Computed values

CaAu₂In(211) surface [No. 225] | r2SCAN+rVV10 | work function φ: 3.69 eV
GdRu₂P₂(001) surface [No. 139], P-terminated, with 2 Ru beneath | DFT (r2SCAN) | work function φ: 4.95 eV
Ni₃AuGa₂ [No. 123] | DFT (r2SCAN) | imaginary part of the interband dielectric function at 0.5 eV: 39 | imaginary part of the interband dielectric function at 0.75 eV: 24 | imaginary part of the interband dielectric function at 1 eV: 34 | imaginary part of the interband dielectric function at 1.25 eV: 26 | imaginary part of the interband dielectric function at 1.5 eV: 19 | imaginary part of the interband dielectric function at 2 eV: 12
SrIn2SnO6 [R3] | M05-2X | calculated maximum bandgap in the neighbourhood of the Fermi energy: 6.496 eV | calculated E_LUMO − E_HOMO: 6.496 eV